Computed values

compound & symmetry & system & functional & vacancy-induced change in total magnetic moment [μ_B] \\
\hline
LiMn2N3 & Cmc21 & neutral N vacancy & r2SCAN meta-GGA & 0.81 \\
Sc3Ag4Al4 & Immm & neutral Al vacancy & r2SCAN meta-GGA & 0.00 \\